Simulation summary

Compound, Symmetry, System, Method, Remark, Result
Y3Mg2Sb3O14, R-3m, holes, HSE06 + SOC, -, thermoelectric power at 600 K and a carrier density of 1e+18 cm⁻³ 785 μV/K; thermoelectric power at 600 K and a carrier density of 1e+19 cm⁻³ 587 μV/K; thermoelectric power at 600 K and a carrier density of 1e+20 cm⁻³ 388 μV/K; thermoelectric power at 600 K and a carrier density of 1e+21 cm⁻³ 192 μV/K
Tl2Cr2US6, C2/m, -, DFT (r2SCAN), -, energy above hull (E_hull) 28 meV atom⁻¹; cohesive energy 4.23 eV atom⁻¹; ρ_calc 5.91 g/cm^3; formation energy E_f calculated with spin–orbit coupling (SOC) -1.080 eV atom⁻¹
delafossite LaCuO2, R-3m, at 600 kelvin, DFT (r2SCAN), -, lattice thermal conductivity 6.0 W/(m K); κ_lat without phonon-isotope scattering 6.0 W/(m K); lattice thermal conductivity including grain-boundary scattering (100 nm grains) 3.4 W/(m K); phonon thermal diffusivity Dph 2.7 mm²/s; heat capacity at constant volume (Cv) 2.18 MJ/(m³ K); heat-capacity-weighted relative anharmonic linewidth (% of phonon frequency) 6.3
pyrite-type NiSe2, -, -, HSEsol, -, computed energy gap 1.48 eV
F-43m AlSb(110)/P2/c ScTaO4(110) junction, -, -, r2SCAN+rVV10 with HSE06 band edges, -, band offset VBM(AlSb) − VBM(ScTaO4) 4.02 eV; band offset CBM(AlSb) − CBM(ScTaO4) -0.22 eV
Ba2CaLaSe4, P2/m, -, r2SCAN+rVV10, -, computed energy gap 0.00 eV
zinc-blende SiC, -, "nitrogen dopant on a carbon site, growth conditions most conducive to defect formation", r2SCAN with HSE06 band edges, further charges may be stable, defect formation energy at mid-gap -0.22 eV
GeTiO4, Cc, -, SevenNet-l3i5 (machine-learned potential), -, E_f -2.32 eV atom⁻¹